We ran DFT (r2SCAN) on Pd3Cu2Zn (P4/mmm) and found that its reflectance (450 nm) is 54 %, its reflectance (550 nm) is 61 %, its reflectance (633 nm) is 64 % and its reflectance (650 nm) is 64 %.
We ran r²SCAN+rVV10 on Cs3VO3Se (P21/m) and found that its gap slope with pressure is 2.9 meV/GPa, its computed gap slope with log volume is -0.07 eV, its computed least direct gap slope with log volume is -0.07 eV and its hydrostatic bulk modulus is 24.9 GPa.
When EuMg<sub>2</sub>OsH<sub>8</sub> (P-3m1) is calculated with DFT (r2SCAN), the electron mass (in the ab plane) is 0.69 m_e and the electron mass (along c) is 0.70 m_e.
We ran r²SCAN with HSE06 band edges on Mn substituting for Cu in CaCuSF (P4/nmm) and found that its zero phonon line (hole capture at charge 0) is 2.29 eV, its relaxation energy (hole capture at charge 0) is 0.59 eV, its mean phonon energy (hole capture at charge 0) is 29 meV, its lower bound on the Huang Rhys factor (hole capture at charge 0) is 20.4 and its emission peak if radiative (hole capture at charge 0) is 1.70 eV.
When a F vacancy in BaSrAg<sub>2</sub>Te<sub>2</sub>F<sub>2</sub> (P4mm) is calculated with hybrid DFT (HSE06), the transition level above valence band (+1/0) is 1.52 eV and the transition level below conduction band (+1/0) is 0.77 eV.
When MgNi2B2 (I4/mmm) is calculated with DFT (r2SCAN) (remark: metallic, and in good metals electrons carry most of the heat), the electronic thermal conductivity by Wiedemann Franz at 300 K is 48 W/(m K), the bulk over shear modulus is 2.07, the longitudinal sound speed is 7.59 km/s, the transverse sound speed is 4.12 km/s, the mean sound speed is 4.59 km/s, the Debye temperature is 639 K and the minimum lattice thermal conductivity is 1.9 W/(m K).
We ran DFT (r2SCAN) on CaZrGeO<sub>5</sub> (P-1) (at 600 K) and found that its median free path (heat carriers) is 2.0 nm, its median speed (heat carriers) is 3.3 km/s and its median lifetime (heat carriers) is 0.74 ps.
When beta-trizinc bis(orthophosphate) is calculated with DFT (r2SCAN), the shear modulus is 33.6 GPa, the Young's modulus is 89.5 GPa, the Poisson ratio is 0.33, the density is 4.23 g/cm³, the hydrostatic bulk modulus is 84.4 GPa and the universal anisotropy index is 0.94. Experimentally, Zn3(PO4)2 (monoclinic, C2/c) has a density of 3.83 g/cm³.
When Rh<sub>2</sub>GaSi (P4/mmm) is calculated with DFT (r2SCAN), the absorption of a small sphere in water (400 to 700 nm) is 15 μm²/μm³ and the absorption of a small sphere in water (700 to 1350 nm) is 6.0 μm²/μm³.
We ran DFT (r2SCAN) on TaW (Imma) and found that its plasma energy is 6.6 eV, its root mean square Fermi speed is 0.66 ×10⁶ m/s, its states of both spins at Fermi level is 0.65 per eV per atom, its electron phonon coupling lambda is 0.34, its transport electron phonon coupling is 0.32 and its phonon energy below which half of the transport coupling lies is 18 meV.
When C8H5NO5 (P21/c) is calculated with hybrid DFT (HSE06), the computed least direct gap is 3.06 eV and the computed band gap with spin-orbit coupling is 3.04 eV.
We ran DFT (r2SCAN) on Pd<sub>2</sub>RuO<sub>6</sub> (P4<sub>2</sub>/mnm) and found that its states at the Fermi level per eV per atom of its element (Pd 4d) is 0.49, its states at the Fermi level per eV per atom of its element (Ru 4d) is 0.99 and its states at the Fermi level per eV per atom of its element (O 2p) is 0.27.
When Sc3InN4 (Pmmm) is calculated with HSE12, the computed smallest direct gap is 2.173 eV.
We ran DFT (r2SCAN) on La<sub>5</sub>Pd<sub>5</sub>Cu<sub>2</sub> (C2/m) and found that its electrons per atom (filled shells, La 5d) is 2.1, its band centre from the Fermi level (filled shells, La 5d) is -2.27 eV, its electrons per atom (filled shells, La 4f) is 0.2, its band centre from the Fermi level (filled shells, La 4f) is -2.26 eV, its electrons per atom (filled shells, Pd 4d) is 9.3 and its band centre from the Fermi level (filled shells, Pd 4d) is -3.30 eV.
When Ga<sub>3</sub>NPSb(11-20) surface (P3m1) (7.5 Å film) is calculated with DFT (LDA), the surface electron affinity is 4.6 eV.
When MnAuSi2 (Pmmn) is calculated with DFT (r2SCAN), the net moment is 0.0 μB per atom.